Simulation summary

r2SCAN meta-GGA gives SrCaF5 (space group P4/mmm, No. 123) a total magnetic moment per formula unit of 1.00 μB.

GGA-PBE gives BaIrO3 (space group Pm-3m, No. 221) (remark: doubtful; other calculations of this phase find no net moment) a total magnetic moment per formula unit of 0.76 μB.